C15 MgCu2 (spin-orbit: if heavy) was studied in DFT (r2SCAN), where its r2SCAN electron-phonon resistivity at 300 K in the lowest-resistivity direction, including any SOC correction equals 4.67 uOhm cm, its r2SCAN electrical resistivity anisotropy ratio (max/min, including any SOC correction) equals 1.00, its electrical resistivity due to phonon scattering at 77 K in the Ziman approximation, using r2SCAN with any correction for spin-orbit interaction equals 0.71 uOhm cm, its temperature coefficient of the phonon-limited resistivity at 300 K (r2SCAN, with any spin-orbit correction) equals 0.365 % per K, its Drude momentum relaxation time of electrons at 300 K in r2SCAN, with any spin-orbit coupling correction included equals 17.5 fs and its Drude plasma frequency from r2SCAN, SOC-corrected where applicable equals 7.74 eV.